BaMg2AsBi [P3m1] | PET-OMat-S (machine-learned potential) | E_rel (reference: Cm ordering, 50% unlike pairs) 0.073 meV per atom